DFT (r2SCAN) gives monoclinic lithium metatitanate a one-dimensional r.m.s. amplitude of vibration of lithium atoms at 0 K of 0.089 Å, a one-dimensional r.m.s. amplitude of vibration of titanium atoms at 0 K of 0.043 Å and a one-dimensional r.m.s. amplitude of vibration of oxygen atoms at 0 K of 0.053 Å.

r2SCAN+U gives MnTi(BO3)2 (R-3) a one-dimensional r.m.s. amplitude of vibration of manganese atoms at 0 K of 0.044 Å, a one-dimensional r.m.s. amplitude of vibration of titanium atoms at 0 K of 0.038 Å, a one-dimensional r.m.s. amplitude of vibration of boron atoms at 0 K of 0.051 Å and a one-dimensional r.m.s. amplitude of vibration of oxygen atoms at 0 K of 0.054 Å.

r2SCAN+U gives MgFeCrO$_4$ (P4$_1$22, No. 91) a one-dimensional r.m.s. amplitude of vibration of magnesium atoms at 0 K of 0.048 Å, a one-dimensional r.m.s. amplitude of vibration of iron atoms at 0 K of 0.039 Å, a one-dimensional r.m.s. amplitude of vibration of chromium atoms at 0 K of 0.036 Å and a one-dimensional r.m.s. amplitude of vibration of oxygen atoms at 0 K of 0.051 Å.

r2SCAN+U predicts that CuNi$_9$O$_{10}$ (P$\bar{1}$, No. 2) has a one-dimensional r.m.s. amplitude of vibration of copper atoms at 0 K of 0.038 Å, a one-dimensional r.m.s. amplitude of vibration of nickel atoms at 0 K of 0.038 Å and a one-dimensional r.m.s. amplitude of vibration of oxygen atoms at 0 K of 0.054 Å.

r2SCAN+U+rVV10 predicts that CsVCl$_3$ (cesium vanadium trichloride) (P6$_3$/mmc, No. 194) has a one-dimensional r.m.s. amplitude of vibration of cesium atoms at 0 K of 0.050 Å, a one-dimensional r.m.s. amplitude of vibration of vanadium atoms at 0 K of 0.048 Å and a one-dimensional r.m.s. amplitude of vibration of chlorine atoms at 0 K of 0.059 Å.

DFT (r2SCAN) gives LiAlB$_{14}$ (Imma, No. 74) a one-dimensional r.m.s. amplitude of vibration of lithium atoms at 0 K of 0.122 Å, a one-dimensional r.m.s. amplitude of vibration of aluminum atoms at 0 K of 0.051 Å and a one-dimensional r.m.s. amplitude of vibration of boron atoms at 0 K of 0.050 Å.

DFT (r2SCAN) predicts that BaY2O4 (Pnma) has a one-dimensional r.m.s. amplitude of vibration of barium atoms at 0 K of 0.035 Å, a one-dimensional r.m.s. amplitude of vibration of yttrium atoms at 0 K of 0.035 Å and a one-dimensional r.m.s. amplitude of vibration of oxygen atoms at 0 K of 0.058 Å.

r2SCAN+rVV10 gives Na$_6$MnSe$_4$ (P6$_3$mc, No. 186) a one-dimensional r.m.s. amplitude of vibration of sodium atoms at 0 K of 0.076 Å, a one-dimensional r.m.s. amplitude of vibration of manganese atoms at 0 K of 0.049 Å and a one-dimensional r.m.s. amplitude of vibration of selenium atoms at 0 K of 0.050 Å.

DFT (r2SCAN) gives Cu$_6$ZrWS$_8$ (F$\bar{4}$3m, No. 216) a one-dimensional r.m.s. amplitude of vibration of copper atoms at 0 K of 0.052 Å, a one-dimensional r.m.s. amplitude of vibration of zirconium atoms at 0 K of 0.035 Å, a one-dimensional r.m.s. amplitude of vibration of tungsten atoms at 0 K of 0.030 Å and a one-dimensional r.m.s. amplitude of vibration of sulfur atoms at 0 K of 0.051 Å.

r2SCAN+rVV10 gives CsBaPS4 (Pnma) a one-dimensional r.m.s. amplitude of vibration of cesium atoms at 0 K of 0.051 Å, a one-dimensional r.m.s. amplitude of vibration of barium atoms at 0 K of 0.043 Å, a one-dimensional r.m.s. amplitude of vibration of phosphorus atoms at 0 K of 0.049 Å and a one-dimensional r.m.s. amplitude of vibration of sulfur atoms at 0 K of 0.060 Å.

r2SCAN+rVV10 gives Ba$_2$SrCaSb$_2$O (Immm, No. 71) a one-dimensional r.m.s. amplitude of vibration of barium atoms at 0 K of 0.041 Å, a one-dimensional r.m.s. amplitude of vibration of strontium atoms at 0 K of 0.042 Å, a one-dimensional r.m.s. amplitude of vibration of calcium atoms at 0 K of 0.054 Å, a one-dimensional r.m.s. amplitude of vibration of antimony atoms at 0 K of 0.040 Å and a one-dimensional r.m.s. amplitude of vibration of oxygen atoms at 0 K of 0.069 Å.

DFT (r2SCAN) gives BaB$_2$S$_4$ (P2$_1$/c, No. 14) a one-dimensional r.m.s. amplitude of vibration of barium atoms at 0 K of 0.043 Å, a one-dimensional r.m.s. amplitude of vibration of boron atoms at 0 K of 0.059 Å and a one-dimensional r.m.s. amplitude of vibration of sulfur atoms at 0 K of 0.051 Å.

DFT (r2SCAN) predicts that LiNdGeO$_4$ (Pbcn, No. 60) has a one-dimensional r.m.s. amplitude of vibration of lithium atoms at 0 K of 0.082 Å, a one-dimensional r.m.s. amplitude of vibration of neodymium atoms at 0 K of 0.031 Å, a one-dimensional r.m.s. amplitude of vibration of germanium atoms at 0 K of 0.034 Å and a one-dimensional r.m.s. amplitude of vibration of oxygen atoms at 0 K of 0.056 Å.

DFT (r2SCAN) predicts that Zr2Pt2GaBi (I-42d) has a one-dimensional r.m.s. amplitude of vibration of zirconium atoms at 0 K of 0.034 Å, a one-dimensional r.m.s. amplitude of vibration of platinum atoms at 0 K of 0.029 Å, a one-dimensional r.m.s. amplitude of vibration of gallium atoms at 0 K of 0.041 Å and a one-dimensional r.m.s. amplitude of vibration of bismuth atoms at 0 K of 0.029 Å.

DFT (r2SCAN) predicts that L12 Pt$_3$Zn has a one-dimensional r.m.s. amplitude of vibration of platinum atoms at 0 K of 0.031 Å and a one-dimensional r.m.s. amplitude of vibration of zinc atoms at 0 K of 0.044 Å.

DFT (r2SCAN) gives CuAlO(AsO4) (P21/c) a one-dimensional r.m.s. amplitude of vibration of copper atoms at 0 K of 0.042 Å, a one-dimensional r.m.s. amplitude of vibration of aluminum atoms at 0 K of 0.044 Å, a one-dimensional r.m.s. amplitude of vibration of arsenic atoms at 0 K of 0.036 Å and a one-dimensional r.m.s. amplitude of vibration of oxygen atoms at 0 K of 0.058 Å.

DFT (r2SCAN) gives BaLa2In2O7 (P42/mnm) a one-dimensional r.m.s. amplitude of vibration of barium atoms at 0 K of 0.039 Å, a one-dimensional r.m.s. amplitude of vibration of lanthanum atoms at 0 K of 0.033 Å, a one-dimensional r.m.s. amplitude of vibration of indium atoms at 0 K of 0.032 Å and a one-dimensional r.m.s. amplitude of vibration of oxygen atoms at 0 K of 0.063 Å.

DFT (r2SCAN) gives Mn2GeS4 (Pnma) a one-dimensional r.m.s. amplitude of vibration of manganese atoms at 0 K of 0.052 Å, a one-dimensional r.m.s. amplitude of vibration of germanium atoms at 0 K of 0.041 Å and a one-dimensional r.m.s. amplitude of vibration of sulfur atoms at 0 K of 0.052 Å.

r2SCAN+rVV10 predicts that MgGa2Te2Se2 (P1) has a one-dimensional r.m.s. amplitude of vibration of magnesium atoms at 0 K of 0.062 Å, a one-dimensional r.m.s. amplitude of vibration of gallium atoms at 0 K of 0.046 Å, a one-dimensional r.m.s. amplitude of vibration of tellurium atoms at 0 K of 0.041 Å and a one-dimensional r.m.s. amplitude of vibration of selenium atoms at 0 K of 0.046 Å.

DFT (r2SCAN) gives Ba$_3$GaN$_3$ (P6$_3$/m, No. 176) a one-dimensional r.m.s. amplitude of vibration of barium atoms at 0 K of 0.040 Å, a one-dimensional r.m.s. amplitude of vibration of gallium atoms at 0 K of 0.042 Å and a one-dimensional r.m.s. amplitude of vibration of nitrogen atoms at 0 K of 0.067 Å.

DFT (r2SCAN) gives Ti$_2$FeNiSb$_2$ (R3m, No. 160) a one-dimensional r.m.s. amplitude of vibration of titanium atoms at 0 K of 0.041 Å, a one-dimensional r.m.s. amplitude of vibration of iron atoms at 0 K of 0.037 Å, a one-dimensional r.m.s. amplitude of vibration of nickel atoms at 0 K of 0.039 Å and a one-dimensional r.m.s. amplitude of vibration of antimony atoms at 0 K of 0.032 Å.

DFT (r2SCAN) predicts that L21 Co$_2$HfAl has a one-dimensional r.m.s. amplitude of vibration of cobalt atoms at 0 K of 0.039 Å, a one-dimensional r.m.s. amplitude of vibration of hafnium atoms at 0 K of 0.027 Å and a one-dimensional r.m.s. amplitude of vibration of aluminum atoms at 0 K of 0.047 Å.

DFT (r2SCAN) predicts that La2Cu2O5 (C2/m) has a one-dimensional r.m.s. amplitude of vibration of lanthanum atoms at 0 K of 0.033 Å, a one-dimensional r.m.s. amplitude of vibration of copper atoms at 0 K of 0.040 Å and a one-dimensional r.m.s. amplitude of vibration of oxygen atoms at 0 K of 0.059 Å.

DFT (r2SCAN) gives CaLaGa$_3$S$_7$ (P2$_1$, No. 4) a one-dimensional r.m.s. amplitude of vibration of calcium atoms at 0 K of 0.065 Å, a one-dimensional r.m.s. amplitude of vibration of lanthanum atoms at 0 K of 0.040 Å, a one-dimensional r.m.s. amplitude of vibration of gallium atoms at 0 K of 0.044 Å and a one-dimensional r.m.s. amplitude of vibration of sulfur atoms at 0 K of 0.056 Å.

r2SCAN+U gives MgMn$_2$WO$_6$ (P2$_1$/c, No. 14) a one-dimensional r.m.s. amplitude of vibration of magnesium atoms at 0 K of 0.049 Å, a one-dimensional r.m.s. amplitude of vibration of manganese atoms at 0 K of 0.048 Å, a one-dimensional r.m.s. amplitude of vibration of tungsten atoms at 0 K of 0.028 Å and a one-dimensional r.m.s. amplitude of vibration of oxygen atoms at 0 K of 0.057 Å.

DFT (r2SCAN) predicts that Nd2O3 (Ia-3) has a one-dimensional r.m.s. amplitude of vibration of neodymium atoms at 0 K of 0.031 Å and a one-dimensional r.m.s. amplitude of vibration of oxygen atoms at 0 K of 0.057 Å.

DFT (r2SCAN) predicts that tau-Hf$_3$Ni$_{20}$B$_6$ has a one-dimensional r.m.s. amplitude of vibration of hafnium atoms at 0 K of 0.029 Å, a one-dimensional r.m.s. amplitude of vibration of nickel atoms at 0 K of 0.039 Å and a one-dimensional r.m.s. amplitude of vibration of boron atoms at 0 K of 0.059 Å.

DFT (r2SCAN) gives Heusler Co$_2$FeGe a one-dimensional r.m.s. amplitude of vibration of cobalt atoms at 0 K of 0.038 Å, a one-dimensional r.m.s. amplitude of vibration of iron atoms at 0 K of 0.038 Å and a one-dimensional r.m.s. amplitude of vibration of germanium atoms at 0 K of 0.037 Å.

r2SCAN+rVV10 gives layered double perovskite Cs$_4$CdSb$_2$Cl$_{12}$ a one-dimensional r.m.s. amplitude of vibration of cesium atoms at 0 K of 0.055 Å, a one-dimensional r.m.s. amplitude of vibration of cadmium atoms at 0 K of 0.043 Å, a one-dimensional r.m.s. amplitude of vibration of antimony atoms at 0 K of 0.042 Å and a one-dimensional r.m.s. amplitude of vibration of chlorine atoms at 0 K of 0.073 Å.

DFT (r2SCAN) gives ReBe$_{22}$ (Fd$\bar{3}$m, No. 227) a one-dimensional r.m.s. amplitude of vibration of rhenium atoms at 0 K of 0.025 Å and a one-dimensional r.m.s. amplitude of vibration of beryllium atoms at 0 K of 0.064 Å.

r2SCAN+rVV10 gives BaSr$_2$CaSe$_4$ (P2/m, No. 10) a one-dimensional r.m.s. amplitude of vibration of barium atoms at 0 K of 0.038 Å, a one-dimensional r.m.s. amplitude of vibration of strontium atoms at 0 K of 0.043 Å, a one-dimensional r.m.s. amplitude of vibration of calcium atoms at 0 K of 0.056 Å and a one-dimensional r.m.s. amplitude of vibration of selenium atoms at 0 K of 0.045 Å.

r2SCAN+rVV10 predicts that In$_2$SnSe (I$\bar{4}$2d, No. 122) has a one-dimensional r.m.s. amplitude of vibration of indium atoms at 0 K of 0.046 Å, a one-dimensional r.m.s. amplitude of vibration of tin atoms at 0 K of 0.044 Å and a one-dimensional r.m.s. amplitude of vibration of selenium atoms at 0 K of 0.046 Å.